{"formula": "NaLiZnO2", "sg": "C2/m", "xc": "r²SCAN", "volume of the conventional unit cell (Z = 4) [Å³]": 229.6, "volume per atom [Å³]": 11.48}
{"formula": "V6IrCo", "sg": "I4/mmm", "xc": "r²SCAN", "unit-cell volume [Å³]": 208.6, "number of formula units Z": 2}
{"formula": "Fe2CoPt", "sg": "Pmm2", "xc": "EAM (force field)", "remark": "doubtful: it relaxed to a cell whose proportions differ from the given one's by over 8%", "volume of the unit cell (12 atoms) [Å³]": 140.0}
{"formula": "NbP (niobium monophosphide)", "sg": "P-6m2", "xc": "vdW-DF-C09", "cell volume V (Z = 1) [Å³]": 31.55}
{"formula": "rocksalt lanthanum monophosphide", "xc": "r2SCAN+rVV10", "cell volume (Z = 4) [Å³]": 221.5}
{"formula": "V3W3RhGa", "sg": "R3", "xc": "GGA-PBEsol", "unit cell volume (hexagonal axes, 24 atoms) [Å³]": 342.2, "volume per atom [Å³]": 14.26}
{"formula": "Ba2CrO3F", "sg": "P4/nmm", "xc": "GGA-PBEsol", "unit cell volume (Z = 2) [Å³]": 212.2}
{"formula": "TaTi5", "sg": "P6/mmm", "xc": "EAM (force field)", "volume of the conventional unit cell (Z = 1) [Å³]": 108.5, "volume per atom [Å³]": 18.08}
{"formula": "HfZr2N3", "sg": "Cmmm", "xc": "GGA-PBEsol", "volume of the conventional unit cell (Z = 4) [Å³]": 279.6}
{"formula": "VMoSe2S2", "sg": "P-6m2", "xc": "r2SCAN+rVV10", "unit cell volume [Å³]": 114.9, "number of atoms in the cell": 6}
{"formula": "B2CSe", "sg": "I-42d", "xc": "HSE", "unit cell volume [Å³]": 155.4, "number of atoms in the cell": 16, "volume per atom [Å³]": 9.712}
{"formula": "cubic barium titanium oxide", "sg": "Pm-3m", "xc": "GGA-PBE", "unit cell volume [Å³]": 65.61, "number of atoms in the cell": 5}
{"formula": "P2O5 (phosphorus(V) oxide)", "sg": "C2", "xc": "r²SCAN", "volume of the conventional unit cell (14 atoms) [Å³]": 173.9}
{"formula": "SnHg3S4", "sg": "I-42m", "xc": "GGA-PBEsol", "conventional cell volume [Å³]": 434.9, "number of atoms in the cell": 16}
{"formula": "LaAuIn", "sg": "P-62m", "xc": "GGA-PBE", "conventional cell volume [Å³]": 233.1, "number of formula units Z": 3}
{"formula": "KLi2Sb", "sg": "Pmmn", "xc": "PET-OMAD-S+D3(BJ) (machine-learned potential)", "unit-cell volume (8 atoms) [Å³]": 193.6, "volume per atom [Å³]": 24.20}